r2SCAN+U+rVV10 predicts that C20H28MnNa2O26 (C2/m, no. 12) has an average partial charge on sodium by Bader partitioning of 0.91 e, an average partial charge on manganese by Bader partitioning of 1.62 e, an average partial charge on hydrogen by Bader partitioning of 0.57 e, an average partial charge on carbon by Bader partitioning of 0.68 e and an average partial charge on oxygen by Bader partitioning of -1.27 e.